| Crystal | Symmetry | Theory | Remark | Result |
|---|---|---|---|---|
| orthorhombic CsAsSe2 | Pbca | r2SCAN+rVV10 | - | calculated smallest direct band-gap energy E_g,dir 1.70 eV |
| orthorhombic Cs2CuCrS4 | Fddd | r2SCAN | the magnetic order is undecided | net spin moment 0.1 μB per atom |